DFT results

HfTiCSb in P63mc by r2SCAN meta-GGA → energy above hull 39 meV/atom, cohesive energy 6.09 eV/atom, states at Fermi level 0.55 per eV per atom, unenhanced Sommerfeld coefficient 5.16 mJ/(mol K²), density 9.26 g/cm³, formation energy with spin-orbit coupling -0.787 eV/atom
trigonal barium ruthenium platinum oxide (BaRuPtO6) in P-31m, #162 by PBEsol+DMFT → electronic heat capacity coefficient γ 14.679 mJ/(mol K²)